Calculated properties

Within r2SCAN meta-GGA, Y4Sb3O [I-42d] is found to have a ΔHf of -1.71 eV atom⁻¹. Within r2SCAN+D3(BJ), SnZnTi2 [I4/mmm] is found to have a ΔHf of -0.36 eV atom⁻¹. Pt3CeSi [P4mm] was studied in r2SCAN meta-GGA, where its ΔHf equals -1.15 eV atom⁻¹. Li2TeI6 [P-31m] was studied in MACE-MPA-0+D3(BJ) (machine-learned potential), where its ΔHf equals -0.95 eV atom⁻¹. Zn4Cd2MgO7 [R3m] was studied in SOGGA (remark: doubtful: it includes the strain energy of another functional's geometry), where its ΔHf equals -1.42 eV atom⁻¹. Pt7Ni4Fe [P-1] was studied in r2SCAN meta-GGA, where its ΔHf equals -0.14 eV atom⁻¹. InZnSrBa [F-43m] was studied in r2SCAN meta-GGA, where its ΔHf equals -0.34 eV atom⁻¹. Within r2SCAN meta-GGA, Pt4Pd4Te [I4/mmm] is found to have a ΔHf of -0.09 eV atom⁻¹.